Calculated properties

We ran r²SCAN+rVV10 with dielectric-dependent hybrid r²SCAN band edges on the I-42d AgInTe₂ (110)/P-4m2 CdZnTe₂ (100) [zincblende (110)] interface (remark: not checked against measurements) and found that its VBO (AgInTe₂ − CdZnTe₂) is 0.28 eV and its CBO (AgInTe₂ − CdZnTe₂) is -0.61 eV. We ran r²SCAN+rVV10 with HSE06 band edges on the P6₃mc ZnO (11-20)/Pnma BaI₂ (100) interface and found that its VBO (ZnO − BaI₂) is -0.635 eV and its CBO (ZnO − BaI₂) is -2.01 eV. We ran r²SCAN+rVV10 with HSE06 band edges on the Pnnm OsSb₂ (101)/Pm-3m BaSnO₃ (100) interface and found that its VBO (OsSb₂ − BaSnO₃) is 2.74 eV and its CBO (OsSb₂ − BaSnO₃) is 1.04 eV. We ran r²SCAN+rVV10 with HSE06 band edges on the P6₃/mmc SrCuAs (10-10)/P-4m2 InGaP₂ (100) [zincblende (110)] interface and found that its VBO (SrCuAs − InGaP₂) is 1.05 eV and its CBO (SrCuAs − InGaP₂) is -0.203 eV. When the F-43m GaSb (100)/P-4m2 InGaSb₂ (001) [zincblende (100)] interface, fit 4 is calculated with r²SCAN+rVV10 with HSE06 band edges (remark: not checked against measurements), the VBO (GaSb − InGaSb₂) is -0.09 eV and the CBO (GaSb − InGaSb₂) is 0.41 eV. We ran r²SCAN+rVV10 with HSE06 band edges on the P4/nmm WO₃ (001)/P-3m1 BaMg₂As₂ (0001) interface and found that its VBO (WO₃ − BaMg₂As₂) is -2.40 eV and its CBO (WO₃ − BaMg₂As₂) is -2.31 eV. We ran r²SCAN+rVV10 with HSE06 band edges on the P-62m CaP (10-10)/Fd-3m Ge (110) interface and found that its VBO (CaP − Ge) is -0.859 eV and its CBO (CaP − Ge) is -0.503 eV. We ran r²SCAN+rVV10 with HSE06 band edges on the P-4m2 InGaP₂ (112) [zincblende (110)]/P31c Si₃N₄ (10-10) interface and found that its VBO (InGaP₂ − Si₃N₄) is 1.63 eV and its CBO (InGaP₂ − Si₃N₄) is -2.73 eV.